Simulation summary

1. alpha-Hg<sub>3</sub>S<sub>2</sub>Cl<sub>2</sub>: r2SCAN+rVV10 and r2SCAN frequency of the strongest Raman-active phonon 283 cm-1, area % of the strongest Raman peak 25, Raman scattering efficiency of the most intense mode 820 ×10⁻⁹ per cm per sr, combined scattering efficiency of all Raman-active modes 3200 ×10⁻⁹ per cm per sr, Tr(ε<sub>∞</sub>)/3 4.93
2. Sn<sub>3</sub>O<sub>4</sub> (P4<sub>2</sub>/mbc, #135): DFT-r2SCAN frequency of the strongest Raman-active phonon 169 cm-1, area % of the strongest Raman peak 31, Raman scattering efficiency of the most intense mode 630 ×10⁻⁹ per cm per sr, combined scattering efficiency of all Raman-active modes 2000 ×10⁻⁹ per cm per sr, Tr(ε<sub>∞</sub>)/3 5.15